Task: estimate the GW (G₀W₀@r²SCAN) result for layered perovskite NaLaTiO4.
Answer: quasiparticle weight at valence top 0.75 and quasiparticle weight at conduction bottom 0.76

Q: What does GW (G₀W₀@HSE06) give for stannite-type copper zinc germanium selenide?
A: The quasiparticle weight at valence top is 0.74 and the quasiparticle weight at conduction bottom is 0.78.

Q: What does GW (G₀W₀@r²SCAN) give for BaCu2O2 (I41/amd)?
A: The quasiparticle weight at valence top is 0.69 and the quasiparticle weight at conduction bottom is 0.81.

Q: What does GW (G₀W₀@r²SCAN) give for V2Mo2O11 (R-3m, No. 166)?
A: The quasiparticle weight at valence top is 0.67 and the quasiparticle weight at conduction bottom is 0.69.

Q: What does GW (G₀W₀@r²SCAN) give for chalcopyrite copper indium sulfide (I-42d, No. 122)?
A: The quasiparticle weight at valence top is 0.65 and the quasiparticle weight at conduction bottom is 0.72.

Task: estimate the GW (G₀W₀@r²SCAN) result for Ba4Zr3TiO12 (P4/mmm, No. 123).
Answer: quasiparticle weight at valence top 0.73, quasiparticle weight at conduction bottom 0.74 and theoretical band gap with spin-orbit coupling 3.56 eV

Q: What does GW (G₀W₀@HSE06) give for Cu2CdGeTe2Se2 (Fmm2, No. 42)?
A: The quasiparticle weight at valence top is 0.74 and the quasiparticle weight at conduction bottom is 0.77.